Calculated properties

[r2SCAN+U] CaVF4 in C2/c, temperature: 300 K: lattice thermal conductivity (a) = 2.9 W/(m K), lattice thermal conductivity (b) = 2.9 W/(m K), lattice thermal conductivity (c) = 3.0 W/(m K)
[r2SCAN] Bi2MnS4 in C2/m, temperature: 300 K: lattice thermal conductivity = 1.3 W/(m K), isotopically pure lattice thermal conductivity = 1.3 W/(m K), lattice thermal conductivity in 100 nm grains = 1.1 W/(m K), lattice thermal diffusivity = 0.82 mm²/s, isochoric heat capacity = 1.63 MJ/(m³ K), heat capacity weighted anharmonic linewidth percent of frequency = 6.0
[r2SCAN] La2ScAlS6 in P21/c, temperature: 600 K: lattice thermal conductivity (a) = 1.2 W/(m K), lattice thermal conductivity (b) = 1.3 W/(m K), lattice thermal conductivity (c) = 1.5 W/(m K)
[r2SCAN+rVV10] BiGeTe3 in P-31m, temperature: 300 K: lattice thermal conductivity (a) = 2.5 W/(m K), lattice thermal conductivity (b) = 2.5 W/(m K), lattice thermal conductivity (c) = 0.87 W/(m K)
[r2SCAN] Ba2SrIn2O6 in I4/mmm, at 300 K: lattice thermal conductivity (a) = 2.6 W/(m K), lattice thermal conductivity (b) = 2.6 W/(m K), lattice thermal conductivity (c) = 1.5 W/(m K)
[r2SCAN] Y3CrS6 in Pnnm, temperature: 300 K: lattice thermal conductivity = 3.0 W/(m K), isotopically pure lattice thermal conductivity = 3.0 W/(m K), lattice thermal conductivity in 100 nm grains = 2.3 W/(m K), lattice thermal diffusivity = 1.6 mm²/s, isochoric heat capacity = 1.88 MJ/(m³ K), heat capacity weighted anharmonic linewidth percent of frequency = 1.3
[r2SCAN] Bi5CuS8 in C2, temperature: 300 K: lattice thermal conductivity (a) = 1.1 W/(m K), lattice thermal conductivity (b) = 1.8 W/(m K), lattice thermal conductivity (c) = 0.83 W/(m K)
[r2SCAN] perovskite NaOsO3, temperature: 300 K: lattice thermal conductivity (a) = 9.8 W/(m K), lattice thermal conductivity (b) = 9.3 W/(m K), lattice thermal conductivity (c) = 9.5 W/(m K)
[r2SCAN] LiTaO2 in P63/mmc, temperature: 300 K: lattice thermal conductivity = 27 W/(m K), isotopically pure lattice thermal conductivity = 27 W/(m K), lattice thermal conductivity in 100 nm grains = 18 W/(m K), lattice thermal diffusivity = 8.1 mm²/s, isochoric heat capacity = 3.30 MJ/(m³ K), heat capacity weighted anharmonic linewidth percent of frequency = 1.6
[r2SCAN] double perovskite Ba2CaTeO6, temperature: 300 K: lattice thermal conductivity = 3.4 W/(m K), isotopically pure lattice thermal conductivity = 3.4 W/(m K), lattice thermal conductivity in 100 nm grains = 2.8 W/(m K), lattice thermal diffusivity = 1.5 mm²/s, isochoric heat capacity = 2.24 MJ/(m³ K), heat capacity weighted anharmonic linewidth percent of frequency = 2.6
[r2SCAN] Li3AlMo2O6(AsO4)2 in P-1, temperature: 300 K: lattice thermal conductivity = 1.9 W/(m K), isotopically pure lattice thermal conductivity = 1.9 W/(m K), lattice thermal conductivity in 100 nm grains = 1.8 W/(m K), lattice thermal diffusivity = 0.72 mm²/s, isochoric heat capacity = 2.67 MJ/(m³ K)
[r2SCAN] AuIrS2 in P63/mmc, at 300 K: lattice thermal conductivity = 42 W/(m K), isotopically pure lattice thermal conductivity = 42 W/(m K), lattice thermal conductivity in 100 nm grains = 16 W/(m K), lattice thermal diffusivity = 22 mm²/s, isochoric heat capacity = 1.88 MJ/(m³ K), heat capacity weighted anharmonic linewidth percent of frequency = 0.39
[r2SCAN] LaAsP4 in P21/m, temperature: 600 K: lattice thermal conductivity = 2.1 W/(m K), isotopically pure lattice thermal conductivity = 2.1 W/(m K), lattice thermal conductivity in 100 nm grains = 1.5 W/(m K), lattice thermal diffusivity = 1.2 mm²/s, isochoric heat capacity = 1.73 MJ/(m³ K), heat capacity weighted anharmonic linewidth percent of frequency = 2.7
[r2SCAN+U] BiVO(PO4) in P-1, temperature: 300 K: lattice thermal conductivity = 5.2 W/(m K), isotopically pure lattice thermal conductivity = 5.2 W/(m K), lattice thermal conductivity in 100 nm grains = 3.2 W/(m K), lattice thermal diffusivity = 2.3 mm²/s, isochoric heat capacity = 2.28 MJ/(m³ K), heat capacity weighted anharmonic linewidth percent of frequency = 1.6
[r2SCAN+U] LiNbO3-type nickel titanium trioxide, temperature: 300 K: lattice thermal conductivity (a) = 13 W/(m K), lattice thermal conductivity (b) = 13 W/(m K), lattice thermal conductivity (c) = 13 W/(m K)
[r2SCAN] ZrV2Se4 in Cm, temperature: 600 K: lattice thermal conductivity = 2.7 W/(m K), isotopically pure lattice thermal conductivity = 2.7 W/(m K), lattice thermal conductivity in 100 nm grains = 2.1 W/(m K), lattice thermal diffusivity = 1.4 mm²/s, isochoric heat capacity = 1.93 MJ/(m³ K), heat capacity weighted anharmonic linewidth percent of frequency = 2.1
[r2SCAN] langasite-type Sr3Al3TaSi2O14, temperature: 600 K: lattice thermal conductivity (a) = 1.6 W/(m K), lattice thermal conductivity (b) = 1.6 W/(m K), lattice thermal conductivity (c) = 2.0 W/(m K)
[r2SCAN] Ba3Al2N4 in Pnna, temperature: 600 K: lattice thermal conductivity (a) = 1.0 W/(m K), lattice thermal conductivity (b) = 3.6 W/(m K), lattice thermal conductivity (c) = 1.0 W/(m K)
[r2SCAN+rVV10] RbFeSe2 in C2/c, temperature: 300 K: lattice thermal conductivity = 1.3 W/(m K), isotopically pure lattice thermal conductivity = 1.3 W/(m K), lattice thermal conductivity in 100 nm grains = 1.1 W/(m K), lattice thermal diffusivity = 0.96 mm²/s, isochoric heat capacity = 1.36 MJ/(m³ K), heat capacity weighted anharmonic linewidth percent of frequency = 2.5
[r2SCAN+rVV10] AgCuZnSnTe4 in I-4, at 300 K: lattice thermal conductivity = 3.4 W/(m K), isotopically pure lattice thermal conductivity = 3.4 W/(m K), lattice thermal conductivity in 100 nm grains = 1.8 W/(m K), lattice thermal diffusivity = 2.5 mm²/s, isochoric heat capacity = 1.35 MJ/(m³ K), heat capacity weighted anharmonic linewidth percent of frequency = 2.0
[r2SCAN] Cu4TiTe4 in I-42m, temperature: 600 K: lattice thermal conductivity (a) = 1.9 W/(m K), lattice thermal conductivity (b) = 1.9 W/(m K), lattice thermal conductivity (c) = 1.6 W/(m K)
[r2SCAN+rVV10] scandium sesquitelluride (Sc2Te3) in Fddd, temperature: 600 K: lattice thermal conductivity = 1.8 W/(m K), isotopically pure lattice thermal conductivity = 1.8 W/(m K), lattice thermal conductivity in 100 nm grains = 1.2 W/(m K), lattice thermal diffusivity = 1.3 mm²/s, isochoric heat capacity = 1.38 MJ/(m³ K), heat capacity weighted anharmonic linewidth percent of frequency = 3.7
[r2SCAN] EuIr4In2Ge4 in I-42m, temperature: 300 K: lattice thermal conductivity = 3.5 W/(m K), isotopically pure lattice thermal conductivity = 3.5 W/(m K), lattice thermal conductivity in 100 nm grains = 2.2 W/(m K), lattice thermal diffusivity = 1.7 mm²/s, isochoric heat capacity = 2.06 MJ/(m³ K), heat capacity weighted anharmonic linewidth percent of frequency = 1.8
[r2SCAN] epsilon-silver vanadium oxide, temperature: 300 K: lattice thermal conductivity = 1.8 W/(m K), isotopically pure lattice thermal conductivity = 1.8 W/(m K), lattice thermal conductivity in 100 nm grains = 1.7 W/(m K), lattice thermal diffusivity = 0.71 mm²/s, isochoric heat capacity = 2.61 MJ/(m³ K), heat capacity weighted anharmonic linewidth percent of frequency = 6.3
[r2SCAN] Sr2SnS3F2 in Pnma, temperature: 300 K: lattice thermal conductivity = 2.1 W/(m K), isotopically pure lattice thermal conductivity = 2.1 W/(m K), lattice thermal conductivity in 100 nm grains = 1.6 W/(m K), lattice thermal diffusivity = 1.2 mm²/s, isochoric heat capacity = 1.81 MJ/(m³ K), heat capacity weighted anharmonic linewidth percent of frequency = 2.4
[r2SCAN] AgAu2O4 in I41/a, at 300 K: lattice thermal conductivity = 15 W/(m K), isotopically pure lattice thermal conductivity = 15 W/(m K), lattice thermal conductivity in 100 nm grains = 8.3 W/(m K), lattice thermal diffusivity = 6.1 mm²/s, isochoric heat capacity = 2.52 MJ/(m³ K), heat capacity weighted anharmonic linewidth percent of frequency = 0.82
[r2SCAN] ZnP in P-1, temperature: 600 K: lattice thermal conductivity (a) = 3.2 W/(m K), lattice thermal conductivity (b) = 3.8 W/(m K), lattice thermal conductivity (c) = 1.6 W/(m K)
[r2SCAN] Na2[B(OH)4]Cl in P4/nmm, temperature: 300 K: lattice thermal conductivity (a) = 3.0 W/(m K), lattice thermal conductivity (b) = 3.0 W/(m K), lattice thermal conductivity (c) = 2.8 W/(m K)
[r2SCAN+U+rVV10] cesium trichlorochromate(II) (CsCrCl3) in C2/c, temperature: 300 K: lattice thermal conductivity (a) = 0.66 W/(m K), lattice thermal conductivity (b) = 0.60 W/(m K), lattice thermal conductivity (c) = 1.2 W/(m K)
[r2SCAN+rVV10] Ge3TeSe2 in P3m1, temperature: 600 K: lattice thermal conductivity (a) = 1.3 W/(m K), lattice thermal conductivity (b) = 1.3 W/(m K), lattice thermal conductivity (c) = 0.70 W/(m K)
[r2SCAN] LaZrO2N in Pnma, at 300 K: lattice thermal conductivity (a) = 3.1 W/(m K), lattice thermal conductivity (b) = 4.2 W/(m K), lattice thermal conductivity (c) = 3.4 W/(m K)
[r2SCAN] MoCr2Si6 in C222, temperature: 600 K: lattice thermal conductivity (a) = 8.3 W/(m K), lattice thermal conductivity (b) = 8.8 W/(m K), lattice thermal conductivity (c) = 10 W/(m K)